First-principles data

At the r²SCAN level, ordered Ba$_{0.5}$Ca$_{0.5}$GaSi in P6$_3$/mmc shows a λ at the reflectance dip of 710 nm and a dip reflectance of 33 %.
At the r²SCAN level, ordered Ba$_{0.75}$Ca$_{0.25}$Pt$_2$ in R3m shows a λ at the reflectance dip of 420 nm and a dip reflectance of 38 %.
According to r²SCAN, Ca$_2$GaGe in Amm2 has a λ at the reflectance dip of 480 nm and a dip reflectance of 42 %.
At the r²SCAN level, CaAuSn$_2$ in Cmcm shows a λ at the reflectance dip of 690 nm and a dip reflectance of 53 %.
According to r²SCAN, Y$_2$ScPtAu$_2$In$_3$ in Amm2 has a λ at the reflectance dip of 440 nm and a dip reflectance of 45 %.
At the r²SCAN level, Mg$_4$AgGa$_5$ in P4/mmm shows a λ at the reflectance dip of 580 nm and a dip reflectance of 68 %.
According to r²SCAN, Ti$_4$CN$_3$ in P2/c has a λ at the reflectance dip of 540 nm and a dip reflectance of 18 %.
According to r²SCAN, L12 CrPt$_3$ in Pm$\bar{3}$m has a λ at the reflectance dip of 420 nm and a dip reflectance of 56 %.